compound, space group, theory, cell volume V [Å³], number of atoms in the cell
tetragonal WIrRh3Ni3, P-4m2, MACE-MPA-0 (machine-learned potential), 106.4, 8
orthorhombic TaNbO5, Pmc2_1, r2SCAN meta-GGA, 241.4, 14